crystal & space group & theory & remark & result \\
\hline
HfZrMo4O16 & Pm & r²SCAN & - & volume of the conventional unit cell 395.1 Å³; number of formula units Z 1 \\
triclinic Br4 O1 W1 & P1 & rVV10 & - & unit-cell volume (Z = 1) 157.8 Å³ \\
orthorhombic cadmium chromium aluminum oxide (CdCrAlO4) & Imma & PBE+U & - & unit cell volume (Z = 4) 319.5 Å³ \\
monoclinic Ag2 Cd1 S3 Se1 Si1 & Cm & r²SCAN & - & conventional cell volume (16 atoms) 368.6 Å³ \\
trigonal intermetallic Mg3Pd4Al2 & P-3m1 & r²SCAN & - & cell volume 138.5 Å³; number of atoms in the cell 9 \\
SrNiO2 & Cmcm & rigid-ion Morse (force field) & doubtful: it relaxed to a cell whose proportions differ from the given one's by over 8% & unit-cell volume 235.6 Å³; number of atoms in the cell 16 \\
InGaAlN3 & P3m1 & GGA-PBE & - & unit cell volume (6 atoms) 76.53 Å³ \\
In4N2PAs & P-42m & vdW-DF3-opt2 & - & unit-cell volume (8 atoms) 168.0 Å³ \\